We ran r2SCAN+rVV10 on I$_4$Cl [P1] and found that its cell volume V (10 atoms) is 406.2 Å³ and its volume per atom is 40.62 Å³.